First-principles data

Compound  Space group  System  Method  Remark  Result
hexagonal KHgSb  P63/mmc, hexagonal  -  r²SCAN + SOC  The undoped crystal's own electrons and holes change the coefficient by 10 μV/K or more up to 10¹⁸ per cm³ at 300 K, up to 10²⁰ at 600 K and up to 10²⁰ at 900 K, and the second set's often at heavier doping and lower temperature too. Those values, of which some even have their sign reversed, hang on the gap, and on giving electrons and holes the same relaxation time. r2SCAN usually makes a gap too narrow. HSE06 gives these bands a gap of 0.29 eV  intrinsic a-axis conductivity per unit relaxation time (σ_a/τ) at T = 300 K 0.21 ×10¹⁸ per Ω m s; intrinsic a-axis conductivity per unit relaxation time (σ_a/τ) at T = 600 K 2.4 ×10¹⁸ per Ω m s; intrinsic a-axis conductivity per unit relaxation time (σ_a/τ) at T = 900 K 6.8 ×10¹⁸ per Ω m s; σ_c/τ (undoped, 300 K) 0.0099 ×10¹⁸ per Ω m s; σ_c/τ (undoped, 600 K) 0.095 ×10¹⁸ per Ω m s; σ_c/τ (undoped, 900 K) 0.21 ×10¹⁸ per Ω m s
monoclinic Ti3Ni2Pd2As4  Pm, monoclinic  -  r²SCAN  -  average Bader charge of Ti 1.47 e; average Bader charge of Ni -0.18 e; average Bader charge of Pd -0.45 e; average Bader charge of As -0.79 e
tetragonal ordered Mg0.5Cd0.5Se  I-42d, tetragonal  -  GGA-PBEsol  -  calculated smallest direct gap 1.484 eV
RbClF  I4/mmm  -  r²SCAN  -  average volume per atom 24.7 Å³/atom
monoclinic Zn2Sn2SbP3  C2, monoclinic  -  HSE06 + SOC  -  intrinsic electrical conductivity in the most conductive direction divided by the relaxation time at 600 K 0.00019 ×10¹⁸ per Ω m s; intrinsic electrical conductivity in the most conductive direction divided by the relaxation time at 900 K 0.010 ×10¹⁸ per Ω m s; undoped σ/τ along the second-best conducting axis at 600 K 0.00014 ×10¹⁸ per Ω m s; undoped σ/τ along the second-best conducting axis at 900 K 0.0079 ×10¹⁸ per Ω m s; undoped σ/τ along the least conducting axis at 600 K 0.00010 ×10¹⁸ per Ω m s; undoped σ/τ along the least conducting axis at 900 K 0.0056 ×10¹⁸ per Ω m s
orthorhombic YB  Cmcm, orthorhombic  -  r²SCAN  -  theoretical density 4.52 g/cm3; atomization energy per atom 5.59 eV per atom; D(E_F) 0.463 per eV per atom
triclinic CdGaAlSSe3  P1, triclinic  (001) biaxial strain, ε = -2%  SevenNet-0 (machine-learned potential)  -  lowest optical-branch frequency at the BZ center (negative for an imaginary mode) 59.91 cm-1
tetragonal La2Ni3IrSi4  P4mm, tetragonal  -  r²SCAN  -  Fermi-level DOS including spin-orbit effects 0.58 per eV per atom; E_coh with spin-orbit coupling 5.47 eV per atom
tetragonal CsAuI3 perovskite  I4/mmm, tetragonal  n-type conduction  HSE06 + SOC  -  largest ratio of power factor to scattering time at 300 K 18 ×10¹⁰ W/(m K² s); largest ratio of power factor to scattering time at 600 K 33 ×10¹⁰ W/(m K² s); largest ratio of power factor to scattering time at 900 K 45 ×10¹⁰ W/(m K² s)
orthorhombic Nb12VSn3  Pmmm, orthorhombic  -  r²SCAN  -  Fermi-level DOS including spin-orbit effects 0.98 per eV per atom
orthorhombic Ba11P10  Immm, orthorhombic  -  r²SCAN+rVV10  -  average volume of barium atoms by Bader partitioning 28.2 Å³; average volume of phosphorus atoms by Bader partitioning 33.7 Å³
monoclinic Pb3ZrTi2O9  Cm, monoclinic  -  r²SCAN  -  formation enthalpy -2.64 eV per atom